First-principles data

According to rVV10, NiPt5Zn4 (No. 123) has a cell volume V (Z = 1) of 147.2 Å³.
At the r²SCAN+rVV10 level, CuNaSnTe2 (No. 129) shows a cell volume V (Z = 2) of 263.1 Å³ and a volume per atom of 26.31 Å³.
According to r²SCAN, MgNiP (P4/nmm) has a cell volume V (Z = 2) of 83.61 Å³.
According to r²SCAN, Al4C4Si (No. 59) has a cell volume V of 401.0 Å³ and a number of formula units Z of 4.
At the PW91 level, AsBInSb (No. 156) shows a cell volume V (4 atoms) of 96.68 Å³ and a volume per atom of 24.17 Å³.
According to r²SCAN+rVV10, KI (Fm-3m) has a cell volume V (Z = 4) of 343.8 Å³.
According to r²SCAN+rVV10, Au2CaO4 (No. 88) has a cell volume V of 358.1 Å³ and a number of atoms in the cell of 28.
At the PET-OMAD-S (machine-learned potential) level, hexagonal GaInO3 (No. 194) shows a cell volume V of 115.8 Å³ and a number of formula units Z of 2.
According to HSE, CaHPZn (No. 186) has a cell volume V (8 atoms) of 134.7 Å³.
At the rev-vdW-DF2 level, Si24OSe47 (P1) shows a cell volume V (72 atoms) of 1990 Å³ and a volume per atom of 27.64 Å³.
At the r²SCAN+rVV10 level, body-centered cubic W shows a cell volume V of 31.58 Å³ and a number of atoms in the cell of 2.
At the PET-OMAD-S (machine-learned potential) level, Au2S (Pn-3m) shows a cell volume V (6 atoms) of 143.1 Å³.
At the r²SCAN level, Ba2CuPd3 (No. 166) shows a cell volume V (hexagonal axes, Z = 3) of 381.4 Å³.
At the GGA-PBE level, CNNb2 (No. 156) shows a cell volume V (Z = 1) of 54.77 Å³.
According to SG4, Al2Ga2RuSc3Zn (No. 38) has a cell volume V (18 atoms) of 309.7 Å³.
According to r²SCAN+U, Ba3Fe2O9W (No. 164) has a cell volume V of 198.5 Å³, a number of formula units Z of 1 and a volume per atom of 13.23 Å³.
At the PET-MAD-S 1.6 (machine-learned potential) level, AgBr3ClCsCuTl (No. 1) shows a cell volume V (Z = 1) of 276.4 Å³ and a volume per atom of 34.55 Å³.
At the r²SCAN level, NaNbMoO6 (R3) shows a cell volume V (hexagonal axes, Z = 6) of 691.2 Å³.
At the MS1 level, ordered In0.25Ga0.25Al0.5N (No. 25) shows a cell volume V (8 atoms) of 94.96 Å³.
According to SevenNet-l3i5 (machine-learned potential), Rb2TiCl5 (P4/mmm) has a cell volume V of 261.0 Å³ and a number of atoms in the cell of 8.
At the PBE+D3(BJ) level, MoReS2Se2 (P21/m) shows a cell volume V (Z = 2) of 220.2 Å³.
At the r²SCAN level, TiVCo2SnBi (P-4m2) shows a cell volume V (6 atoms) of 101.5 Å³.
According to GGA-PBEsol, LiRh (No. 187) has a cell volume V (Z = 1) of 25.82 Å³.
According to r²SCAN-L, CuRh2Ta (No. 225) has a cell volume V of 230.9 Å³, a number of atoms in the cell of 16 and a volume per atom of 14.43 Å³.